Calculated properties

We ran r2SCAN+rVV10 on Cd4SnGe2SiAs8 (P-4) and found that its magnetic moment is 0.00 μB/formula unit. We ran HSE06 on BaSi3O7 (P21) and found that its magnetic moment is 0.00 μB per formula unit. When ZrPtZn (P63/mmc) is calculated with r2SCAN, the total magnetic moment is 0.00 μB per formula unit. When MnSeO4 (Cmcm) is calculated with LDA+U (remark: other calculations of this phase find no net moment), the net moment is 5.00 μB/formula unit. We ran r2SCAN+rVV10 on KCuRu2O6 (C2/m) and found that its total spin moment is 0.00 μB per formula unit. We ran r2SCAN+rVV10 on SrAgGe (P63/mmc) and found that its total spin moment per formula unit is 0.46 μB. We ran HSE06+D3 on BiInF8 (Cmmm) and found that its net magnetic moment per formula unit is 0.00 μB. When Cu3NCl2I (Pm) is calculated with LDA (remark: another spin order may be lower), the total magnetic moment per formula unit is 0.78 μB.